1. KMgP in P4/nmm: HSE06+D3 volume of the conventional unit cell 139.3 Å³, number of atoms in the cell 6, volume per atom 23.21 Å³
2. Cd6S5Te in P3m1: PET-OMat-S (machine-learned potential) unit cell volume 332.4 Å³, number of atoms in the cell 12
3. Mg2CdP2 in P3m1: PBE cell volume (5 atoms) 101.3 Å³
4. ordered CsIn0.5Al0.5F3 in Fm-3m: r²SCAN unit-cell volume (40 atoms) 731.2 Å³, volume per atom 18.28 Å³
5. CrB-type scandium monosilicide: PET-MAD-S 1.6 (machine-learned potential) cell volume V (Z = 4) 144.1 Å³
6. V3Si5Ge in C2: PET-OMat-S (machine-learned potential) conventional cell volume 236.2 Å³, number of atoms in the cell 18
7. Pb3Zn2SeTe4 in R3m: PBEsol unit-cell volume (hexagonal axes, Z = 3) 834.0 Å³, volume per atom 27.80 Å³
8. In7P6As in Cm: PET-MAD-S 1.6 (machine-learned potential) cell volume V 730.2 Å³, number of formula units Z 2, volume per atom 26.08 Å³
9. Os2Ir7C in P-6m2: r²SCAN unit-cell volume 133.5 Å³, number of atoms in the cell 10
10. Ru3Pt in Imm2: SevenNet-l3i5 (machine-learned potential) cell volume (Z = 2) 115.1 Å³, volume per atom 14.39 Å³
11. PdIr3Ge2 in P-6m2: PET-OMat-S (machine-learned potential) unit-cell volume (6 atoms) 89.01 Å³, volume per atom 14.83 Å³
12. Ti5VIr2 in P-4m2: r²SCAN unit cell volume 122.1 Å³, number of formula units Z 1
13. Mg2SSe in R3m: LDA volume of the unit cell (hexagonal axes) 289.4 Å³, number of formula units Z 3
14. Y3C5 in P4/mmm: r²SCAN conventional cell volume 119.7 Å³, number of formula units Z 1, volume per atom 14.96 Å³
15. Li4TeCl2 in I4_1/a: PBE unit-cell volume (28 atoms) 581.6 Å³
16. HfMoCN in P31m: r²SCAN conventional cell volume (12 atoms) 143.1 Å³, volume per atom 11.92 Å³